Computed values

DFT (r2SCAN) gives rhombohedral Cu2MgO4 in R-3m a unit-cell volume (hexagonal axes, Z = 3) of 207.1 Å³ and a volume per atom of 9.860 Å³.
mBEEF gives rhombohedral SnHfO3 in R3m a unit-cell volume (hexagonal axes, 15 atoms) of 213.7 Å³ and a volume per atom of 14.25 Å³.